Calculated properties

Zn₄CdTe₄Se in Imm2, vanadium substituting for Zn, Wyckoff position 4d (0, 0.4, 0.03), growth conditions most favorable for the defect; r²SCAN+rVV10 with HSE06 band edges; formation energy with Fermi level at valence band top (charge +2) 1.07 eV; formation energy with Fermi level at valence band top (charge +1) 0.45 eV; formation energy with Fermi level at valence band top (charge 0) 1.31 eV; formation energy with Fermi level at valence band top (charge -1) 3.51 eV; formation energy with Fermi level at valence band top (charge -2) 5.98 eV
ZrGeO4 in I41/a, interstitial O, in the growth that favours it most; r²SCAN with HSE06 band edges; formation energy with Fermi level at valence band top (charge +2) 1.57 eV; formation energy with Fermi level at valence band top (charge +1) 2.35 eV; formation energy with Fermi level at valence band top (charge 0) 3.46 eV; formation energy with Fermi level at valence band top (charge -1) 6.89 eV; formation energy with Fermi level at valence band top (charge -2) 9.10 eV
Sr3MoO6 in P21/c, La on Sr's site, site 2a at 0 0 0, in the growth that favours it most; r²SCAN with HSE06 band edges (remark: further charges may be stable; Its formation energy is below zero at every Fermi level, so either the crystal takes up this defect in bulk, or a competing phase that would limit it isn't listed); formation energy with Fermi level at valence band top (charge +1) -2.98 eV
orthorhombic Zn₂BaAs₂, La substituting for Ba, under the most favorable growth conditions for the defect; r²SCAN with HSE06 band edges (remark: further charges may be stable); formation energy with Fermi level at valence band top (charge +1) -0.03 eV; formation energy with Fermi level at valence band top (charge 0) 0.74 eV
AgZn3InS5 in P1, Sn on In's site, site 1a at 1.0 0.6 0.8, in the growth that favours it most; r²SCAN with HSE06 band edges; formation energy with Fermi level at valence band top (charge +1) -0.79 eV; formation energy with Fermi level at valence band top (charge -1) 2.81 eV
K4Na2Si6O15 in C2/c, Mg on Na's site, in the growth that favours it most; r²SCAN with HSE06 band edges (remark: further charges may be stable); formation energy with Fermi level at valence band top (charge +1) -4.01 eV; formation energy with Fermi level at valence band top (charge 0) 1.77 eV
rhombohedral indium monoselenide, Sb substituting for Se, 3a site (0, 0, 0.28), most favorable growth conditions for the defect; r²SCAN+rVV10 with HSE06 band edges; formation energy with Fermi level at valence band top (charge 0) 1.35 eV; formation energy with Fermi level at valence band top (charge -1) 1.51 eV
barium hexachloroplatinate (BaPtCl₆) in C2/c, Cl-site vacancy, Wyckoff position 8f (0.02, 0.19, 0.95), chemical potentials set by the host's decomposition products; r²SCAN+rVV10 with HSE06 band edges; formation energy with Fermi level at valence band top (charge +1) -0.10 eV; formation energy with Fermi level at valence band top (charge 0) 1.00 eV; formation energy with Fermi level at valence band top (charge -1) 3.61 eV
Mg₂Na₁₄Te₉ in P-3, Pr substituting for Na, Wyckoff position 6g (0.02, 0.35, 0.09), chemical potential limit giving the lowest defect formation energy; r²SCAN+rVV10 with HSE06 band edges (remark: further charges may be stable); formation energy with Fermi level at valence band top (charge +2) -2.19 eV; formation energy with Fermi level at valence band top (charge +1) -0.10 eV; formation energy with Fermi level at valence band top (charge 0) 2.75 eV
AgTaO3 in R-3c, Ta vacancy, in equilibrium with the phases into which the crystal would decompose; r²SCAN with HSE06 band edges; formation energy with Fermi level at valence band top (charge -5) 10.72 eV
SnZnP₁₄ in Pnma, As substituting for P, 8d (0.14, 0.05, 0.12), at the defect's most favourable chemical potentials; r²SCAN with HSE06 band edges; formation energy with Fermi level at valence band top (charge 0) 0.10 eV
ordered Mg₀.₁₂₅Zn₀.₈₇₅O in P3m1, Al substituting for Mg, under the most favorable growth conditions for the defect; r²SCAN with HSE06 band edges; formation energy with Fermi level at valence band top (charge +1) -2.51 eV; formation energy with Fermi level at valence band top (charge 0) 0.26 eV
GaScCu₂O₄ in P-3m1, Zr substituting for Sc, under the most favorable growth conditions for the defect; r²SCAN with HSE06 band edges; formation energy with Fermi level at valence band top (charge +1) 0.05 eV; formation energy with Fermi level at valence band top (charge 0) 2.52 eV
chalcopyrite silver gallium sulfide, interstitial Ag, under the most favorable growth conditions for the defect; r²SCAN with HSE06 band edges; formation energy with Fermi level at valence band top (charge +1) 0.10 eV; formation energy with Fermi level at valence band top (charge 0) 2.32 eV; formation energy with Fermi level at valence band top (charge -1) 4.67 eV
W₂Sr₃O₉ in C2/c, Cl substituting for O, 8f site at (0.16, 0.01, 0.41), most favorable growth conditions for the defect; r²SCAN with HSE06 band edges (remark: further charges may be stable); formation energy with Fermi level at valence band top (charge +1) -1.09 eV; formation energy with Fermi level at valence band top (charge 0) 2.38 eV
MgHgCd2S4 in I-42m, Cd vacancy, in the growth that favours it most; r²SCAN+rVV10 with HSE06 band edges; formation energy with Fermi level at valence band top (charge -2) 4.53 eV